Simulation summary

## a-Cu74Ti26
r²SCAN results
remark: a learned potential made the glass; some cells are partly ordered; this method failed its lab check
total thermal conductivity κ at 300 K: 5.27 W m-1 K-1
electron thermal conductivity at 300 K: 4.47 W m-1 K-1
κ_lat at T = 300 K: 0.80 W m-1 K-1

## a-W58Ni28Si14
r²SCAN results
remark: a learned potential made the glass; this method failed its lab check
total thermal conductivity κ at 300 K: 5.02 W m-1 K-1
electron thermal conductivity at 300 K: 4.50 W m-1 K-1
κ_lat at T = 300 K: 0.52 W m-1 K-1